First-principles data

L10 CdPt; OFR2; volume of the unit cell: 33.64 Å³; number of atoms in the cell: 2; volume per atom: 16.82 Å³
S₂Sc₂Se₂Sn in Cm, No. 8; PET-OMat-S (machine-learned potential); volume of the conventional unit cell: 353.7 Å³; number of formula units Z: 2
As₂Ga₃In₃N₃P in P1, No. 1; PET-OMAD-S (machine-learned potential); unit-cell volume: 221.4 Å³; number of atoms in the cell: 12; volume per atom: 18.45 Å³
C₃Ge₄Sn₅ in Cm, No. 8; HSE06; unit cell volume: 499.0 Å³; number of atoms in the cell: 24; volume per atom: 20.79 Å³